DFT results

YWB4 (Pbam, No. 55); DFT-r2SCAN; B0 229 GPa
Sr2BiScO6 (P21/c), Sr vacancy; DFT-HSE06; E(+/2+) - E_VBM 0.70 eV; E_CBM - E(+/2+) 3.00 eV
BaPtZn (P-6m2, No. 187); DFT-r2SCAN; N(EF) including spin-orbit coupling 0.29 per eV per atom
Si(SO4)2 (C2/m), at 600 K; r2SCAN+rVV10; median heat-carrier MFP 3.8 nm; v_median of heat-carrying phonons 4.8 km/s; κ-weighted median phonon relaxation time 0.78 ps